Q: What does r²SCAN+SOC give for orthorhombic lead diselenide (PbSe₂) (space group Pnnm)?
A: The magnitude of the valence-band spin splitting is 0.00 meV, the valence-band spin-splitting constant is 0.00 eV Å, the conduction band spin-splitting energy is 0.00 meV and the conduction-band spin-splitting coefficient α is 0.00 eV Å.